According to r²SCAN, GdYAg2Se4 (Cmm2) has a Curie Weiss temperature of -4.8 K.